Computed values

Compound	Space group	Theory	Remark	Result
Zr3CoNi2Al3	P-62m	DFT (PBEsol)	-	conventional cell volume (9 atoms) 139.5 Å³
rhombohedral Na$_2$AuH$_3$	R$\bar{3}$m	DFT (PBE)	-	unit cell volume (hexagonal axes) 264.2 Å³; number of atoms in the cell 18; volume per atom 14.68 Å³
NdB6	Pm-3m	B3LYP	-	cell volume (Z = 1) 70.98 Å³
monoclinic Pb$_4$Sn$_3$Te$_7$	C2/m	DFT (PBE)	-	unit cell volume (Z = 2) 961.8 Å³
Sb2SiSe5	C2/m	r2SCAN+rVV10	-	volume of the unit cell (32 atoms) 885.8 Å³
trigonal SiGe	P3m1	GFN1-xTB (tight binding)	-	unit cell volume 184.8 Å³; number of formula units Z 4
CsRbCaFI3	Imm2	MS-B86bl	-	volume of the unit cell (Z = 2) 612.1 Å³
rhombohedral TaW$_2$Mo$_2$	R$\bar{3}$m	EAM (force field)	-	volume of the unit cell (hexagonal axes) 242.8 Å³; number of atoms in the cell 15
monoclinic CuBSeS	Cc	r2SCAN+rVV10	-	unit cell volume 244.3 Å³; number of formula units Z 4
TaRhPt2	P4/mmm	SevenNet-l3i5 (machine-learned potential)	-	cell volume V (4 atoms) 62.53 Å³
zinc-blende HgTe	-	DFT (PBEsol)	-	cell volume V 276.2 Å³; number of atoms in the cell 8
monoclinic WAl$_4$	Cm	hybrid DFT (HSE06)	-	cell volume V 477.9 Å³; number of formula units Z 6
fcc Ni	-	DFT (PBE)	-	unit-cell volume 43.57 Å³; number of atoms in the cell 4
KI3	I4/mmm	MACE-MPA-0 (machine-learned potential)	-	conventional cell volume (Z = 2) 360.4 Å³
cubic CoNi$_3$Be$_4$	Im$\bar{3}$m	DFT (r2SCAN)	-	unit-cell volume 137.3 Å³; number of formula units Z 2; volume per atom 8.580 Å³
orthorhombic Zr$_2$TiBi	Cmcm	DFT (PBEsol)	doubtful	cell volume V (Z = 4) 346.6 Å³
SnO2	P3221	DFT (PBE)	-	unit cell volume (9 atoms) 166.1 Å³
monoclinic Mn$_2$CoGe$_2$	C2/m	DFT (r2SCAN)	-	volume of the unit cell (20 atoms) 288.0 Å³
orthorhombic Ag$_2$CuAl	Pmmm	hybrid DFT (HSE06)	-	volume of the conventional unit cell (4 atoms) 62.15 Å³; volume per atom 15.54 Å³
zabuyelite (Li$_2$CO$_3$)	-	DFT (PBEsol)	-	unit cell volume (24 atoms) 233.5 Å³
monoclinic CsMgAs	C2/m	DFT (PBEsol)	-	unit-cell volume 410.5 Å³; number of formula units Z 4
rhombohedral In$_2$GaAlP$_4$	R3m	vdW-DF3-opt2	-	unit-cell volume (hexagonal axes, 24 atoms) 556.2 Å³
tetragonal CaFe$_2$O$_4$	I4$_1$/amd	PET-OMat-S (machine-learned potential)	doubtful: it relaxed to a cell whose proportions differ from the given one's by over 8%	unit cell volume (Z = 4) 350.5 Å³
hexagonal Mg$_6$SeS$_5$	P$\bar{6}$2m	r2SCAN+D4	-	conventional cell volume 215.5 Å³; number of formula units Z 1
Sc5GeNb18S36	P312	r2SCAN+rVV10	-	volume of the unit cell 1130 Å³; number of atoms in the cell 60; volume per atom 18.84 Å³
monoclinic MgCd$_2$TeSe$_2$	C2/m	DFT (PBEsol)	-	cell volume V (12 atoms) 279.8 Å³; volume per atom 23.32 Å³
A15 Ti$_3$Ir	-	LAK	-	unit cell volume (Z = 2) 129.4 Å³
tetragonal InGa$_3$P$_2$As$_2$	P$\bar{4}$m2	DFT (PBEsol)	-	unit cell volume 180.8 Å³; number of atoms in the cell 8
trigonal MgTiTeO$_6$	P312	r2SCAN+U	-	volume of the conventional unit cell 100.9 Å³; number of atoms in the cell 9
tetragonal MgRhPdH$_5$	P4mm	DFT (r2SCAN)	-	unit cell volume 74.24 Å³; number of formula units Z 1
CuSe2O5	Pbcn	r2SCAN+U	-	unit-cell volume (32 atoms) 421.8 Å³
hexagonal NiSi	P6$_3$/mmc	MACE-MPA-0 (machine-learned potential)	-	cell volume 50.92 Å³; number of formula units Z 2